DFT results

Within r2SCAN, ErRhGa [Pnma] is found to have an optical absorption per unit volume of a small spherical particle in water between 400 and 700 nm of 16 μm²/μm³ and an optical absorption per unit volume of a small spherical particle in water between 700 and 1350 nm of 5.0 μm²/μm³.

Gd4N2SeS2 [C2/m] was studied in r2SCAN, where its net spin moment equals 0.00 μ_B/atom.

Within r2SCAN, TiNb5 [C2/m] is found to have a ρ of 7.941 g/cm^3, a nearest-neighbor distance averaged over all atoms of 2.807 angstrom, a length of lattice vector a of 9.862 angstrom, a b-axis lattice constant of 4.633 angstrom, a unit cell dimension c of 5.789 angstrom and a lattice parameter β (conventional cell) of 125.9 deg.

Within HSE06, C3H8ON2 [Fdd2] is found to have an optical dielectric constant of 2.30, a RI of 1.52, a birefringence Δn of 0.065, a normal-incidence reflectance below the band gap of 0.042 and an electronic polarizability αe of 8.52 Å³ per formula unit.

Within r2SCAN, CuAlCr4S8 [F-43m] is found to have an occupied S 3p band centre relative to the VBM of -3.36 eV.

Within r2SCAN, SrSc4Pt5 [P4/mmm] is found to have an electronic density of states at the Fermi level N(EF) of 0.48 per eV per atom.

Conduction electrons in ordered In0.5Al0.5Se [I4/mcm] was studied in r2SCAN + spin-orbit coupling (remark: The undoped crystal's own electrons and holes change the coefficient by 10 μV/K or more up to 10²⁰ per cm³ at 300 K, up to 10²⁰ at 600 K and up to 10²⁰ at 900 K, and the second set's often at heavier doping and lower temperature too. Those values, of which some even have their sign reversed, hang on the overlap, and on giving electrons and holes the same relaxation time. r2SCAN can close a real gap. HSE06 gives these bands no gap), where its thermoelectric power (TEP) at 600 K with doping of 1e+18 per cubic centimetre equals 0 μV/K, its thermoelectric power (TEP) at 600 K with doping of 1e+19 per cubic centimetre equals -1 μV/K, its thermoelectric power (TEP) at 600 K with doping of 1e+20 per cubic centimetre equals -9 μV/K and its thermoelectric power (TEP) at 600 K with doping of 1e+21 per cubic centimetre equals -13 μV/K.

Within r2SCAN, Pb2ScNbO6 [P4/mmm] is found to have a ρ of 8.008 g/cm^3, a nearest-neighbor distance averaged over all atoms of 2.143 angstrom, a length of lattice vector a of 4.058 angstrom, a unit cell dimension c of 8.165 angstrom and a mean Sc-site bond distance (CN = 6) of 2.062 angstrom.

A (010) slab of Rb3ReO5 [P-1] was studied in r2SCAN, where its surface energy σ equals 0.22 J/m².

Within r2SCAN+rVV10, Cs4Ca3PuCl12 [Im-3m] is found to have a volume magnetization μ0M of 0.11 T.

Within r2SCAN+rVV10, Pt3CrTe8 [C2/m] is found to have an elastic stiffness constant C11 of 40.9 GPa, an elastic stiffness constant C12 of 27.0 GPa, an elastic stiffness constant C13 of 26.5 GPa, an elastic stiffness constant C22 of 136 GPa, an elastic stiffness constant C23 of 43.7 GPa and an elastic stiffness constant C33 of 135 GPa.

PdAu2Sn4 [C2/m] was studied in r2SCAN, where its bulk modulus B0 equals 80 GPa.

Within r2SCAN, YRhGaAl4 [P4/mmm] is found to have an interband ε2 at 3 eV of 17 and an interband ε2 at 5 eV of 11.

Within r2SCAN, TiRuIrAl [F-43m] is found to have a per-axis rms displacement of Ti atoms from equilibrium at 298 K of 0.055 angstrom, a per-axis rms displacement of Ru atoms from equilibrium at 298 K of 0.050 angstrom, a per-axis rms displacement of Ir atoms from equilibrium at 298 K of 0.050 angstrom and a per-axis rms displacement of Al atoms from equilibrium at 298 K of 0.062 angstrom.

Within HSE06 + spin-orbit coupling, Zn2Sn2As3N [C2] is found to have a carrier concentration n = p in the undoped material at 300 K of 1.1e+16 cm^-3, a carrier concentration n = p in the undoped material at 600 K of 4.9e+17 cm^-3 and a carrier concentration n = p in the undoped material at 900 K of 2.5e+18 cm^-3.

Li3Ba2TaN4 [C2/c] was studied in r2SCAN, where its isochoric specific heat capacity (298 K) equals 0.371 kJ/(kg K).

A (100) slab of VTcN4H4 [Pmma] was studied in r2SCAN+rVV10, where its surface energy σ equals 0.23 J/m².

chromium antimony triselenide (CrSbSe3) [Pnma] was studied in LDA, where its largest atomic spin magnetic moment equals 3.339 Bohr magnetons.

MnBeZn2O4 [I-42m] (cell parameters taken from MgBeZn2O4) was studied in SevenNet-l3i5 (machine-learned potential), where its minimum optical phonon frequency ω_min at the Γ point (imaginary modes negative) equals 134.4 cm^-1.

AgMgInS3 [Cm] was studied in PET-OMat-S (machine-learned potential), where its minimum optical phonon frequency ω_min at the Γ point (imaginary modes negative) equals 39.48 cm^-1.

An As–Mg defect pair (As_Si–Mg_Si) in quartz (silicon(IV) oxide) [P3_221] was studied in PBE0 (remark: As_Si–Mg_Si(-3) has rearranged away from the named sites; the host may rearrange around As_Si–Mg_Si(-3); As_Si–Mg_Si(-3) may not be converged), where its (-/3-) level relative to the valence band maximum equals 6.84 eV.

ZrVB4 [P6/mmm] was studied in r2SCAN, where its reflectance at a wavelength of 450 nm equals 46 %, its reflectance at a wavelength of 550 nm equals 48 %, its reflectance at a wavelength of 633 nm equals 53 % and its reflectance at a wavelength of 650 nm equals 55 %.

Within r2SCAN, CeTiGe [P4/nmm] is found to have a near-Fermi-level density of states (DOS, window half-width ≈ 0.2 eV) of 1.111 states/eV per atom, a spin polarization around the Fermi energy of 31.27 % and a largest atomic spin magnetic moment of 1.105 Bohr magnetons.

ordered Mg0.8Zn0.2O [C2/m] was studied in r2SCAN, where its elastic stiffness constant C11 equals 357 GPa, its elastic stiffness constant C12 equals 67.9 GPa, its elastic stiffness constant C13 equals 88.2 GPa, its elastic stiffness constant C22 equals 346 GPa, its elastic stiffness constant C23 equals 99.4 GPa and its elastic stiffness constant C33 equals 328 GPa.

Sc2VFe3 [P63/mmc] was studied in r2SCAN, where its bulk modulus B0 equals 98 GPa.

Within r2SCAN with HSE06 band edges, a N monovacancy (V_N) in calcium magnesium nitride (CaMg2N2) [P-3m1] is found to have a zero-phonon line (ZPL) for electron capture at q = +2 of 2.35 eV, a structural relaxation energy after a defect of charge +2 captures an electron of 0.64 eV, an average vibrational quantum for electron capture by a centre of charge +2 of 51 meV, a S (Huang–Rhys, lower bound) for e⁻ capture at q = +2 of 12.7, a classical barrier height Eb for radiationless electron capture at defect charge +2 of 1.14 eV and a PL band maximum ħω_max for radiative capture of a CBM electron in charge state +2 of 1.71 eV.

Within M08-HX, LaBN2 [R-3m] (biaxially strained by -2.25% in the (10-10) plane, cell otherwise fixed) is found to have a calculated bandgap of 5.48 eV.

CrNi12Zn3 [P4/mmm] was studied in r2SCAN, where its elastic shear modulus equals 88.4 GPa, its E equals 230 GPa, its Poisson's ratio (μ) equals 0.30, its ρ equals 9.00 g/cm^3, its bulk modulus (K) equals 193 GPa and its universal anisotropy index A^U equals 1.3.

Within PBEsol, Mg2ScZn [P4mm] is found to have a minimum optical phonon frequency ω_min at the Γ point (imaginary modes negative) of 137.1 cm^-1.

Within r2SCAN, Ca2Pt4AgSn3 [P-4m2] (remark: elastically unstable) is found to have a ρ of 10.2 g/cm^3.

Conduction electrons in Hf3GeO8 [I-42m] was studied in r2SCAN + spin-orbit coupling, where its thermoelectric power (TEP) at 300 K with doping of 1e+18 per cubic centimetre equals -668 μV/K, its thermoelectric power (TEP) at 300 K with doping of 1e+19 per cubic centimetre equals -471 μV/K, its thermoelectric power (TEP) at 300 K with doping of 1e+20 per cubic centimetre equals -280 μV/K and its thermoelectric power (TEP) at 300 K with doping of 1e+21 per cubic centimetre equals -124 μV/K.

Within r2SCAN, Ca4CrN4 [Pnma] is found to have an EFG tensor eigenvalue Vzz for Cr of 12.7 ×10²¹ V/m², an asymmetry parameter of the electric field gradient at Cr of 0.34, a magnitude of e²qQ/h at the Cr site of 46.2 MHz and a maximum chromium nuclear quadrupole resonance (NQR) frequency of 23.5 MHz.